## triclinic AgC2N2H4S [P-1]
r2SCAN+rVV10 results
E_hull: 173 meV per atom
E_coh: 4.12 eV per atom
crystallographic density Dx: 2.83 g/cm³

## K7TaO6 [R3]
OFR2 results
electron effective mass m*: 0.55 m₀

## cubic Th-Ni-Sn compound Th3Ni3Sn4 [I-43d], (211) face, spin-paired calculation
r2SCAN results
E_surf: 1.26 J m⁻²

## tetragonal ordered CoIn0.2Al0.8 [P4/mmm]
r2SCAN results
bulk modulus B: 159 GPa

## tetragonal W2ZnCuSr4O12 [P4/m]
r2SCAN results
dE_g/dP: -11.0 meV/GPa
calculated bandgap volume deformation potential αV: 1.63 eV
normalized volume derivative of the magnetic moment, (V/M)(dM/dV): 0.03
inverse volume compressibility: 147 GPa

## tetragonal TaRuN (tantalum ruthenium nitride) [P4/nmm]
PBEsol results
lowest Γ-point phonon frequency excluding acoustic modes (imaginary reported as negative): 70.08 cm⁻¹

## Pb3FeF9·H2O [P-1]
r2SCAN+U results
electron DOS effective mass: 33 m₀
effective density of states for electrons at T = 300 K: 4.7e+21 cm⁻³
splitting between the lowest CB and the next like-spin CB: 0.00 eV
hole eff. mass: 8.2 m₀
hole DOS effective mass: 5.8 m₀
VB effective density of states at 300 K: 3.5e+20 cm⁻³

## Ca4ZnGa3 [Pmm2]
r2SCAN results
wavelength at the reflectance minimum: 490 nm
dip reflectivity R_dip: 48 %

## TiCu4ZnAl2 [P4/mmm], neutral Cu vacancy, 32-atom cell
r2SCAN results
density of states N(E) averaged over approximately EF ± 0.4 eV: 0.410 states/eV per atom

## orthorhombic Ni3V2O8 (nickel orthovanadate) [Pmna]
r2SCAN+U results
enthalpy of formation: -1.88 eV per atom

## rhombohedral Rb2PbW3O12 (rubidium lead tungsten oxide) [R-3m]
r2SCAN results
4p orbital population per Rb atom (occupied states): 6.0
Rb 4p-band center vs. VBM (occupied states): -8.98 eV
6s orbital population per Pb atom (occupied states): 0.9
Pb 6s-band center vs. VBM (occupied states): -6.88 eV
6p orbital population per Pb atom (occupied states): 0.8
Pb 6p-band center vs. VBM (occupied states): -3.51 eV

## RuB2 on BeTe(001)
r2SCAN with HSE06 band edges results
remark: this method failed its lab check
n-type barrier height: 1.63 eV
p-type barrier height: 0.78 eV

## tetragonal YNbSi (yttrium niobium silicide) [P4/nmm]
r2SCAN results
remark: metallic, and in good metals electrons carry most of the heat
K/G: 1.95
longitudinal sound velocity: 5.68 km/s
speed of sound (transverse waves): 3.13 km/s
Debye sound velocity vD: 3.49 km/s
Debye temperature θD: 378 K
theoretical minimum κL: 0.88 W/(m K)

## amorphous (In2O3)0.835(SnO2)0.165
r2SCAN with HSE06's shift results
remark: a learned potential made the glass
real part of the refractive index at 633 nm: 2.158

## cubic Ba2CaPdO6 (barium calcium palladium oxide) [Fm-3m]
r2SCAN results
main component Vzz of the EFG tensor at Ba: -0.01 ×10²¹ V/m²
main component Vzz of the EFG tensor at Ca: 0.00 ×10²¹ V/m²
main component Vzz of the EFG tensor at O: 8.79 ×10²¹ V/m²
asymmetry parameter of the electric field gradient at O: 0.01
size of the O NMR quadrupolar coupling CQ: 5.44 MHz
O NQR frequency ν_NQR (highest line): 1.63 MHz

## rhombohedral Sb4Te3 [R-3m]
SevenNet-l3i5 (machine-learned potential) results
G_Hill: 14.70 GPa
aggregate Young's modulus Y (VRH): 38.26 GPa
elastic constant C11: 58.48 GPa
elastic constant C12: 22.39 GPa
elastic constant C13: 24.31 GPa
elastic constant C33: 36.98 GPa